ordered ZnS0.5Se0.5 in P3m1, No. 156; DFT (LDA); unit cell volume: 242.9 Å³; number of atoms in the cell: 12; volume per atom: 20.24 Å³
calcium tin telluride Ca3SnTe4 in Pm-3m, No. 221; SG4; volume of the conventional unit cell (8 atoms): 250.2 Å³
ZnIn2S4 in P3m1; r2SCAN+rVV10; cell volume V (7 atoms): 158.8 Å³; volume per atom: 22.69 Å³
BaSrBiSbO6 in Cm, No. 8; r2SCAN+D4; unit cell volume (Z = 2): 303.0 Å³
barium hafnium antimonide BaHfSb2 in R-3m, No. 166; DFT-HSE06; unit cell volume (hexagonal axes, Z = 3): 385.6 Å³
KBaPt4 intermetallic in F-43m, No. 216; DFT-r2SCAN; volume of the conventional unit cell: 487.4 Å³; number of formula units Z: 4
Cu2NiSn intermetallic in F-43m, No. 216; WC; volume of the unit cell: 214.2 Å³; number of atoms in the cell: 16
niobium chromium aluminum boride Nb3CrAl2B2 in P3m1, No. 156; DFT-r2SCAN; volume of the unit cell: 114.7 Å³; number of formula units Z: 1
La2Ni2SnSiP2 in P4mm, No. 99; WC; unit cell volume: 162.9 Å³; number of formula units Z: 1; volume per atom: 20.37 Å³
LiMgGeOsO6 in Pnn2, No. 34; DFT-r2SCAN; cell volume: 202.0 Å³; number of formula units Z: 2
Li2In2GeS6 in Cc, No. 9; DFT-PBEsol; unit cell volume: 979.4 Å³; number of atoms in the cell: 44
Sc3V11C12 in P-1; DFT-r2SCAN; conventional cell volume (52 atoms): 541.3 Å³
PdNb2S4Te2 in C2/m, No. 12; HSE06+D3(BJ); unit cell volume: 357.3 Å³; number of atoms in the cell: 18
Sr3Ru2O7 in I4/mmm; DFT-r2SCAN; conventional cell volume: 315.1 Å³; number of atoms in the cell: 24; volume per atom: 13.13 Å³
strontium gallium tantalate (Sr2GaTaO6) in C2/m, No. 12; DFT-PBEsol; unit cell volume: 243.4 Å³; number of atoms in the cell: 20
rutile-type ZrO2 in P42/mnm; DFT-PBE; volume of the unit cell: 78.37 Å³; number of formula units Z: 2